First-principles data

Compound & System & Method & Remark & Result \\
\hline
melt-quenched amorphous Si–N (42.9 at.% Si and 57.1 at.% N) & Si-site Na, site-averaged & HSE & this method missed its lab check in oxides; a learned potential made the glass & vertical level above valence band (charge -2 to -3) 3.83 eV; vertical level below conduction band (charge -2 to -3) 0.42 eV; vertical level above valence band (charge -3 to -2) 1.43 eV; vertical level below conduction band (charge -3 to -2) 2.81 eV \\
melt-quenched amorphous Zr₀.₁₆₆₇Si₀.₁₆₆₇O₀.₆₆₆₇ & B interstitial, site-averaged & HSE & this method missed its lab check; a learned potential made the glass & vertical level above valence band (charge +2 to +3) 1.97 eV; vertical level below conduction band (charge +2 to +3) 3.64 eV; vertical level above valence band (charge +1 to +2) 0.12 eV; vertical level below conduction band (charge +1 to +2) 5.46 eV \\
melt-quenched amorphous Si₀.₃₃₃₃O₀.₆₆₆₇ & Si-site Eu, site-averaged & HSE & this method missed its lab check; a learned potential made the glass; HSE06 spreads holes too much in silica & vertical level above valence band (charge 0 to -1) 4.43 eV; vertical level below conduction band (charge 0 to -1) 3.07 eV; vertical level above valence band (charge -1 to 0) 1.05 eV; vertical level below conduction band (charge -1 to 0) 6.44 eV; vertical level above valence band (charge -2 to -1) 5.70 eV; vertical level below conduction band (charge -2 to -1) 1.79 eV \\
melt-quenched amorphous La₀.₄O₀.₆ & H interstitial, site-averaged & HSE & this method missed its lab check; a learned potential made the glass & vertical level above valence band (charge 0 to +1) 2.95 eV; vertical level below conduction band (charge 0 to +1) 1.80 eV; vertical level above valence band (charge -1 to 0) 0.13 eV; vertical level below conduction band (charge -1 to 0) 4.66 eV \\
melt-quenched amorphous Ga₀.₄O₀.₆ & Ga-site Mg, site-averaged & HSE & this method missed its lab check; a learned potential made the glass & vertical level above valence band (charge 0 to -1) 2.85 eV; vertical level below conduction band (charge 0 to -1) 0.92 eV \\
amorphous TeO2 & interstitial N, mean over sites & HSE & this method missed its lab check; a learned potential made the glass; only 3 of 6 sites gave a value & vertical level above valence band (charge -2 to -1) 0.85 eV; vertical level below conduction band (charge -2 to -1) 3.06 eV \\
amorphous AlN & interstitial Al, mean over sites & HSE & this method missed its lab check in oxides; a learned potential made the glass & vertical level above valence band (charge +2 to +3) 0.17 eV; vertical level below conduction band (charge +2 to +3) 3.30 eV \\
amorphous HfSiO4 & interstitial H, mean over sites & HSE & this method missed its lab check; a learned potential made the glass; only 2 of 12 sites gave a value & vertical level above valence band (charge 0 to -1) 5.34 eV; vertical level below conduction band (charge 0 to -1) 0.59 eV \\
melt-quenched amorphous Si₀.₄N₀.₄O₀.₂ & O-site Cl, site-averaged & HSE & this method missed its lab check in oxides; a learned potential made the glass; often inside a band & vertical level above valence band (charge 0 to -1) 4.41 eV; vertical level below conduction band (charge 0 to -1) 0.28 eV \\
melt-quenched amorphous Y₀.₄O₀.₆ & O vacancy, site-averaged & HSE & this method missed its lab check; a learned potential made the glass; only 3 of 6 sites gave a value & vertical level above valence band (charge +2 to +1) 5.02 eV; vertical level below conduction band (charge +2 to +1) 0.14 eV; vertical level above valence band (charge -2 to -1) 3.99 eV; vertical level below conduction band (charge -2 to -1) 1.17 eV \\
amorphous La2Si2O7 & Zn on La's site, mean over sites & HSE & this method missed its lab check; a learned potential made the glass; only 2 of 6 sites gave a value & vertical level above valence band (charge 0 to -1) 3.10 eV; vertical level below conduction band (charge 0 to -1) 2.81 eV; vertical level above valence band (charge -1 to 0) -0.04 eV; vertical level below conduction band (charge -1 to 0) 5.96 eV \\
melt-quenched amorphous Hf₀.₃₃₃₃O₀.₆₆₆₇ & N interstitial, site-averaged & HSE & this method missed its lab check; a learned potential made the glass; only 2 of 6 sites gave a value & vertical level above valence band (charge +1 to 0) 4.26 eV; vertical level below conduction band (charge +1 to 0) 1.42 eV \\
melt-quenched amorphous Zr₀.₃₃₃₃O₀.₆₆₆₇ & Zr-site Rh, site-averaged & HSE & this method missed its lab check; a learned potential made the glass; often inside a band & vertical level above valence band (charge -2 to -3) 5.31 eV; vertical level below conduction band (charge -2 to -3) -0.15 eV \\
melt-quenched amorphous Al₀.₄O₀.₆ & Al-site Ca, site-averaged & HSE & this method missed its lab check; a learned potential made the glass; only 2 of 6 sites gave a value & vertical level above valence band (charge 0 to -1) 3.58 eV; vertical level below conduction band (charge 0 to -1) 2.01 eV \\
melt-quenched amorphous La₀.₂Al₀.₂O₀.₆ & Al-site Sn, site-averaged & HSE & this method missed its lab check; a learned potential made the glass & vertical level above valence band (charge -1 to 0) 0.86 eV; vertical level below conduction band (charge -1 to 0) 4.41 eV \\
melt-quenched amorphous Si₀.₃₆₃₆N₀.₁₈₁₈O₀.₄₅₄₅ & O-site C, site-averaged & HSE & this method missed its lab check in oxides; a learned potential made the glass; HSE06 spreads holes too much in silica; only 3 of 6 sites gave a value & vertical level above valence band (charge 0 to +1) -0.26 eV; vertical level below conduction band (charge 0 to +1) 5.92 eV \\